{"formula": "triclinic AgC4NH3I", "sg": "P-1, no. 2", "xc": "r2SCAN+rVV10", "4d-projected electron count per Ag site in the occupied bands": 9.9, "silver 4d band centre (filled states only, valence band top at zero) [eV]": -2.68, "2p-projected electron count per C site in the occupied bands": 2.6, "carbon 2p band centre (filled states only, valence band top at zero) [eV]": -5.71, "2p-projected electron count per N site in the occupied bands": 3.3, "nitrogen 2p band centre (filled states only, valence band top at zero) [eV]": -4.75}
{"formula": "orthorhombic Mg2Pd2Sn", "sg": "Immm, no. 71", "xc": "HISS", "density of states N(E) averaged over approximately E_F ± 0.2 eV [states/eV per atom]": 0.298}
{"formula": "PSe", "sg": "P21/c", "case": "(100) surface, ending in Se over 2 P", "xc": "r2SCAN+rVV10", "calculated surface bandgap E_g [eV]": 2.30}
{"formula": "tetragonal S4SnZn2", "sg": "I-42m, no. 121", "xc": "HSE06", "clamped-ion dielectric permittivity ε(∞)": 5.35, "RI": 2.31, "refractive index anisotropy (Δn)": 0.058, "reflectance R (hν < E_g)": 0.157, "electronic polarizability [Å³ per formula unit]": 22.3}